{"compound": "NbCoBa2O6", "space_group": "R-3m", "method": "r2SCAN", "mass density [g cm⁻³]": 6.54, "atomization energy per atom [eV atom⁻¹]": 5.95}
{"compound": "ScAuO2", "space_group": "R-3m", "method": "DD-r2SCANH with spin-orbit coupling", "lowest direct band-to-band transition energy minus band gap in DD-r2SCANH [eV]": 0.00}
{"compound": "Os2LaB2", "space_group": "Fddd", "method": "PBEsol", "volume [Å³ per atom]": 15}
{"compound": "LiOH·2H2O", "space_group": "P1", "method": "r2SCAN+rVV10", "mass density [g cm⁻³]": 1.59, "decomposition energy ΔEd (compound minus competing phases) [meV/atom]": 29, "atomization energy per atom [eV atom⁻¹]": 3.68}